GdCrON (space group Pca21) by r2SCAN shifted to the HSE06 gap => computed absorption threshold measured from the band-gap energy 0.19 eV, photon energy at which the direct absorption coefficient reaches 10 μm⁻¹ 2.02 eV, direct-transition absorption coefficient α(589 nm) 21 per μm, theoretical maximum power conversion efficiency of a 0.5 μm thick solar cell from direct absorption 23.4 %
BiAgSBr2 (space group Cmcm, no. 63) by r2SCAN shifted to the HSE06 gap + SOC => computed absorption threshold measured from the band-gap energy 0.27 eV, photon energy at which the direct absorption coefficient reaches 10 μm⁻¹ 2.09 eV, direct-transition absorption coefficient α(589 nm) 10 per μm, theoretical maximum power conversion efficiency of a 0.5 μm thick solar cell from direct absorption 25.3 %
SnCdTl2Br6 (space group R3, no. 146) by r2SCAN+rVV10 shifted to the HSE06 gap => computed absorption threshold measured from the band-gap energy 0.53 eV, photon energy at which the direct absorption coefficient reaches 10 μm⁻¹ 2.99 eV, direct-transition absorption coefficient α(589 nm) 0.00 per μm, theoretical maximum power conversion efficiency of a 0.5 μm thick solar cell from direct absorption 4.1 %
Tl6TeO6 (space group R-3, no. 148) by r2SCAN shifted to the HSE06 gap => computed absorption threshold measured from the band-gap energy 0.14 eV, photon energy at which the direct absorption coefficient reaches 10 μm⁻¹ 2.97 eV, direct-transition absorption coefficient α(589 nm) 0.00 per μm, theoretical maximum power conversion efficiency of a 0.5 μm thick solar cell from direct absorption 9.4 %
OsAg3F8 (space group P2, no. 3) by r2SCAN+rVV10 shifted to the HSE06 gap => computed absorption threshold measured from the band-gap energy 0.13 eV, photon energy at which the direct absorption coefficient reaches 10 μm⁻¹ 2.34 eV, direct-transition absorption coefficient α(589 nm) 4.0 per μm, theoretical maximum power conversion efficiency of a 0.5 μm thick solar cell from direct absorption 27.5 %
RbKHgF6 (space group P3m1) by r2SCAN shifted to the HSE06 gap => computed absorption threshold measured from the band-gap energy 0.07 eV, photon energy at which the direct absorption coefficient reaches 10 μm⁻¹ 2.65 eV, direct-transition absorption coefficient α(589 nm) 0.00 per μm, theoretical maximum power conversion efficiency of a 0.5 μm thick solar cell from direct absorption 9.1 %
C12H8O4N2 (space group P-1) by r2SCAN+rVV10 shifted to the HSE06 gap => computed absorption threshold measured from the band-gap energy 0.26 eV, photon energy at which the direct absorption coefficient reaches 10 μm⁻¹ 3.67 eV, direct-transition absorption coefficient α(589 nm) 0.00 per μm, theoretical maximum power conversion efficiency of a 0.5 μm thick solar cell from direct absorption 0.8 %
MnK2O4 (space group Pnma, no. 62) by r2SCAN+U shifted to the HSE06 gap => computed absorption threshold measured from the band-gap energy 0.12 eV, photon energy at which the direct absorption coefficient reaches 10 μm⁻¹ 3.70 eV, direct-transition absorption coefficient α(589 nm) 1.5 per μm, theoretical maximum power conversion efficiency of a 0.5 μm thick solar cell from direct absorption 12.8 %